Calculated properties

[r2SCAN meta-GGA] Hf5S8 [C2/m]: density of electronic states at ε_F = 0.31 per eV per atom